Calculated properties

ZrSnSe2Te2 [P2/m] by LDA → volume 27.7 Å³ per atom
zircon-type HfSiO4, interstitial Be (Be(i)) diffusion, 2+ charge state by r²SCAN → migration barrier (along [0 0 1]) 0.36 eV, upper bound on the migration barrier (in all three dimensions) 2.84 eV
In8P7Sb [P-4m2], lattice parameters set to In8As7Sb values by evGW0@r2SCAN → calculated smallest direct gap 0.400 eV
Nb-Pt-Al compound Nb3Pt4Al2 [C2/m] by r²SCAN → reflectance (450 nm) 60 %, reflectance (550 nm) 59 %, reflectance (633 nm) 61 %, reflectance (650 nm) 62 %
Sc4CSb2 [I4/mmm] by r²SCAN → wavelength (dip in reflectance) 740 nm, reflectance (dip in reflectance) 30 %
promethium scandium thallium carbide (Pm3Sc3Tl2C2) [R-3m], (11-23) surface plane by r²SCAN → surface energy 1.35 J/m²
NbWSe2Te2 [P3m1] by optB88-vdW+SOC → calculated band gap 0.00 eV
palladium platinum sulfide (PdPtS2) [Pmmm] by r²SCAN → shear modulus 28.3 GPa, Young's modulus 78.9 GPa, Poisson ratio 0.40, density 8.08 g/cm³, hydrostatic bulk modulus 117 GPa, universal anisotropy index 3.4
bixbyite In2O3, V(O)-H(i) complex by r²SCAN (remark: the atom fills the vacancy) → metastable transition level above valence band (+2/+1) 0.95 eV
zinc telluride (ZnTe) [P63mc] by HSE06 → electronic permittivity 7.31, refractive index 2.70, birefringence 0.006, reflectance below the gap 0.211, electronic polarisability 9.09 Å³ per formula unit; vs lab value: ZnTe (F-43m): refractive index = 2.76 (at 1240 nm, 298 K); ZnTe (sphalerite, F-43m): electronic permittivity = 7.28
Tl-Al compound Tl8Al [I4/mmm] by PBEsol → density 11.15 g/cm³, mean distance to the nearest neighbour 3.235 Å, lattice constant a 11.53 Å, lattice constant c 3.724 Å, mean distance from the Tl site to its 12 nearest neighbours 3.453 Å
Pb5CdSe3Te3 [P3m1] by CAM-B3LYP → calculated smallest direct gap 3.285 eV